DFT results

| crystal | space group | functional | small-sphere absorption in water over the 400–700 nm range [μm²/μm³] | small-sphere absorption in water over the 700–1350 nm range [μm²/μm³] |
|---|---|---|---|---|
| Rh3In2Ga | Cmmm | r²SCAN | 18 | 6.7 |